Calculated properties

Formula; Space group; Method; Plasma frequency [eV]; Rms Fermi velocity [×10⁵ m/s]; Resistivity times mean free path [×10⁻¹⁶ Ω m²]; Lowest plasma frequency [eV]; Highest plasma frequency [eV]; Resistivity times mean free path along best axis [×10⁻¹⁶ Ω m²]
Sc2AuSi2; C2/m; DFT (r2SCAN); 3.13; 3.60; 19.9; 2.37; 3.85; 13.6